Simulation summary

We ran WC on Sr3S2Se [P-3m1, trigonal] and found that its volume of the conventional unit cell is 166.2 Å³ and its number of atoms in the cell is 6.
When Si5TeO12 [C2, monoclinic] is calculated with r2SCAN, the unit cell volume is 503.6 Å³ and the number of atoms in the cell is 36.
We ran SevenNet-0 (machine-learned potential) on Mg2CuF8 [C2/m, monoclinic] and found that its cell volume (22 atoms) is 249.8 Å³ and its volume per atom is 11.35 Å³.
We ran r2SCAN on In24TaV7O56 [Fmm2, orthorhombic] and found that its volume of the conventional unit cell is 4249 Å³ and its number of formula units Z is 4.
We ran SevenNet-0 (machine-learned potential) on Li2AgF6 [P-42_1m, tetragonal] and found that its volume of the unit cell is 224.7 Å³ and its number of formula units Z is 2.
When ScGeTaO6 [P4_2nm, tetragonal] is calculated with r2SCAN+D3(BJ), the volume of the unit cell (18 atoms) is 196.1 Å³ and the volume per atom is 10.89 Å³.
When Pb2SnTiS6 [Amm2] is calculated with PBEsol, the unit cell volume (20 atoms) is 539.3 Å³ and the volume per atom is 26.97 Å³.
We ran HSE06 on MgLuCu2 [Cmcm, orthorhombic] and found that its unit cell volume is 306.8 Å³ and its number of formula units Z is 4.
When Li6YLuAs4 [C2/m, monoclinic] is calculated with HSE06, the unit cell volume (24 atoms) is 410.2 Å³.
When VMoN2 [P-3m1] is calculated with r2SCAN, the conventional cell volume is 37.09 Å³ and the number of formula units Z is 1.
We ran PBE on Sn4S5Se3 [Cm, monoclinic] and found that its volume of the unit cell is 630.3 Å³, its number of formula units Z is 2 and its volume per atom is 26.26 Å³.
We ran r2SCAN on Sn4SSeTe2 [P2/m] and found that its volume of the unit cell is 229.8 Å³, its number of atoms in the cell is 8 and its volume per atom is 28.73 Å³.